AlPt$_{2}$Cd (space group No. 123) | rSCAN | density of states within about 0.2 eV of the Fermi level: 0.299 states/eV per atom | mean Fermi velocity: 8.071 10⁵ m/s
Sn$_{2}$InAu$_{4}$Sb (space group No. 139) | r2SCAN+rVV10 | density of states within about 0.2 eV of the Fermi level: 0.404 states/eV per atom